Computed values

compound & theory & result \\
\hline
PtS2 on Mo0.5W0.5Te2 & HSE06 with r²SCAN's spin-orbit shift & computed band gap E$_{g}$ of Mo$_{0.5}$W$_{0.5}$Te$_{2}$ 1.286 eV; computed band gap E$_{g}$ of PtS$_{2}$ 2.621 eV \\
MoTeSe on ZrS2 & HSE06 with r²SCAN's spin-orbit shift & computed band gap E$_{g}$ of ZrS$_{2}$ 1.98 eV; computed band gap E$_{g}$ of MoTeSe 1.59 eV \\
YOI on PtSeS & HSE06 with r²SCAN's spin-orbit shift & computed band gap E$_{g}$ of PtSeS 2.11 eV; computed band gap E$_{g}$ of YOI 4.44 eV \\
1L-MoS$_{2}$/1L-PdSe$_{2}$ & HSE06 with r²SCAN's spin-orbit shift & computed band gap E$_{g}$ of PdSe$_{2}$ 2.25 eV; computed band gap E$_{g}$ of MoS$_{2}$ 2.07 eV \\